Crystal & Space group & Method & Unit-cell volume (hexagonal axes, 45 atoms) [Å³] \\
\hline
Na8SF6 & R-3 & GGA-PBEsol & 710.1 \\